[Boltzmann equation in r2SCAN+U+rVV10] LiMoOF4 (P4/n), temperature: 300: average phonon linewidth-to-frequency ratio at 300 K from r2SCAN+U+vdW = 3.2 %, relative contribution of phonon coherences to the lattice thermal conductivity at 300 K (BTE, r2SCAN+U) = 13.89 %